Q: What does SCAN give for In2Ga2N3As [Pm]?
A: The cell volume V is 127.3 Å³ and the number of formula units Z is 1.